DFT results

antiperovskite Mn3ZnN (space group Pm-3m), neutral Mn vacancy, Mn-rich by r2SCAN -> E_f 0.87 eV
Cd7Se5Te2 (space group R3m), neutral cadmium antisite on the tellurium site (site 2 of 2), relative to the pure elements, supercell of 42 atoms by SCAN+rVV10 (remark: doubtful: it includes the strain energy of another functional's geometry) -> E_f 2.65 eV
Rb2ScAgF6 (space group Fm-3m), neutral Ag-on-Rb antisite, 30-atom cell, from the pure elements by AM05 (remark: doubtful: it includes the strain energy of another functional's geometry) -> E_f 4.82 eV
Ti3Si2 (space group P4/mbm), neutral O interstitial, 30-atom cell, Ti-rich by HSE06 (remark: doubtful: it includes the strain energy of another functional's geometry) -> E_f -4.15 eV
Cu5AgP (space group P4/mmm), neutral copper vacancy defect (11-fold site), relative to the pure elements, supercell of 28 atoms by r2SCAN -> E_f 0.55 eV
Al2GaIn4As7 (space group R3m), neutral gallium antisite on the indium site (site 4 of 4), relative to the pure elements, supercell of 42 atoms by PBEsol -> E_f -0.28 eV
Ba3Al2Si2 (space group Immm), neutral Ba vacancy, site 4j at 0.5 0 0.18, Ba-rich by r2SCAN -> E_f 2.09 eV
NiCuSrF6 (space group C2), neutral fluorine self-interstitial, relative to the pure elements, supercell of 27 atoms by r2SCAN -> E_f -1.02 eV
InIr2Mg (space group P4/mmm), neutral magnesium antisite on the iridium site, relative to the pure elements, supercell of 32 atoms by PET-OMat-S (machine-learned potential) -> E_f 0.00 eV
Ga3Pd2Ca3Ge (space group P31m), neutral gallium vacancy defect, relative to the pure elements, supercell of 27 atoms by PBEsol -> E_f 1.22 eV
TaNb6MoC4 (space group P3m1), neutral C vacancy (site 2 of 4), 48-atom cell, from the pure elements by PBEsol -> E_f 3.10 eV
Au2Sr4N (space group I4/mmm), neutral gold antisite on the strontium site (14-fold site), relative to the pure elements, supercell of 35 atoms by PBEsol -> E_f 0.73 eV
Hf6C4As (space group Cmcm), neutral carbon vacancy defect, 8f site at (0, 0.36, 0.04), C-rich conditions by r2SCAN -> E_f 2.67 eV